Simulation summary

Ca3AsClBr2 (space group P4/mmm) / SevenNet-0+D3(BJ) (machine-learned potential) / cell volume V (7 atoms) 197.1 Å³
La2CdMoO6 (space group R-3, rhombohedral) / PBEsol / cell volume V (hexagonal axes) 410.1 Å³ / number of atoms in the cell 30 / volume per atom 13.67 Å³